Q: What does DFT-PBEsol give for Ga2BAs3 (#119)?
A: The cell volume is 232.2 Å³ and the number of atoms in the cell is 12.

Q: What does DFT-PBE give for cubic TaC?
A: The cell volume (Z = 4) is 89.86 Å³.

Task: estimate the r2SCAN+rVV10 result for CsNbO3 (P-1).
Answer: cell volume (20 atoms) 392.0 Å³

Q: What does DFT-HSE06 give for Cd2Ga2O5 (#160)?
A: The cell volume (hexagonal axes) is 341.3 Å³ and the number of atoms in the cell is 27.

Task: estimate the r2SCAN+rVV10 result for In2SbSe2 (#166).
Answer: cell volume (hexagonal axes) 921.9 Å³ and number of formula units Z 6

Task: estimate the AM05 result for zinc-blende HgTe.
Answer: cell volume (8 atoms) 288.3 Å³

Q: What does DFT-r2SCAN give for LaIrAgSn2 (#129)?
A: The cell volume is 232.9 Å³, the number of formula units Z is 2 and the volume per atom is 23.29 Å³.

Task: estimate the DFT-PBEsol result for pyroxene-type BiGaO3.
Answer: cell volume 276.4 Å³ and number of formula units Z 4

Q: What does rev-vdW-DF2 give for GaBN2 (P-62m)?
A: The cell volume (12 atoms) is 138.0 Å³.

Task: estimate the DFT-r2SCAN result for BaThRh2 (#59).
Answer: cell volume (8 atoms) 213.1 Å³

Q: What does DFT-HSE06 give for PbTh2O5 (#129)?
A: The cell volume is 263.0 Å³, the number of atoms in the cell is 16 and the volume per atom is 16.44 Å³.

Q: What does r2SCAN+SOC give for PtAl4Si (P4/mmm)?
A: The cell volume is 104.1 Å³ and the number of formula units Z is 1.

Q: What does MACE-MPA-0 (machine-learned potential) give for Cr6Al2GaC3 (#12)?
A: The cell volume is 265.0 Å³ and the number of formula units Z is 2.

Q: What does DFT-PBE give for LiNiO2 (I41/amd)?
A: The cell volume (16 atoms) is 133.9 Å³.

Q: What does DFT-r2SCAN give for NbTiCSi (#160)?
A: The cell volume (hexagonal axes, 12 atoms) is 163.2 Å³.

Task: estimate the PET-MAD-S 1.6+D3(BJ) (machine-learned potential) result for SiZrO4 (#4).
Answer: cell volume 119.3 Å³ and number of atoms in the cell 12

Q: What does DFT-r2SCAN give for Lu4SbSe3 (#139)?
A: The cell volume is 378.1 Å³ and the number of formula units Z is 2.

Q: What does DFT-PBE give for PrCoCdIn3 (#63)?
A: The cell volume (Z = 4) is 547.4 Å³.

Task: estimate the DFT-r2SCAN result for W2Se5O (I4/mmm).
Answer: cell volume (Z = 2) 419.8 Å³

Q: What does DFT-PBE give for D023-ZrGa3?
A: The cell volume is 279.8 Å³ and the number of atoms in the cell is 16.

Q: What does DFT-r2SCAN give for TaZn (R-3m)?
A: The cell volume (hexagonal axes) is 928.8 Å³ and the number of atoms in the cell is 60.

Task: estimate the r2SCAN+rVV10 result for ScNiZn (Pnma).
Answer: cell volume (Z = 4) 181.3 Å³

Task: estimate the DFT-r2SCAN result for LaIrAl4Si2 (#123).
Answer: cell volume 146.2 Å³ and number of atoms in the cell 8

Q: What does DFT-r2SCAN give for Cu2InGaO4 (P-3m1)?
A: The cell volume is 98.75 Å³ and the number of formula units Z is 1.

Q: What does DFT-PBEsol give for In7P2As3Sb2 (R3m)?
A: The cell volume (hexagonal axes) is 1223 Å³, the number of formula units Z is 3 and the volume per atom is 29.12 Å³.

Task: estimate the DFT-PBE result for KScSn2O6 (#25).
Answer: cell volume (10 atoms) 140.6 Å³

Q: What does DFT-PBE give for HfGeO4 (Cmmm)?
A: The cell volume is 136.3 Å³ and the number of formula units Z is 2.

Task: estimate the PET-OMat-S (machine-learned potential) result for MgZnSSe (P3m1).
Answer: cell volume 93.71 Å³, number of formula units Z 1 and volume per atom 23.43 Å³

Q: What does DFT (LDA) give for double perovskite Ba2ScNbO6?
A: The cell volume (40 atoms) is 540.6 Å³.

Task: estimate the HSE12+SOC result for HfMoC2 (#194).
Answer: cell volume 87.93 Å³ and number of atoms in the cell 8

Task: estimate the DFT-r2SCAN result for PdIn2F5 (P4/mmm).
Answer: cell volume 149.4 Å³ and number of formula units Z 1

Task: estimate the DFT-r2SCAN result for MoCo2 (#63).
Answer: cell volume 147.1 Å³ and number of atoms in the cell 12